MoSCl [F$\bar{4}$3m, #216] by PBE -> volumetric mass density 4.61 g/cm³, decomposition energy (negative if stable) 28 meV/atom, crystal binding energy relative to isolated atoms 4.52 eV atom⁻¹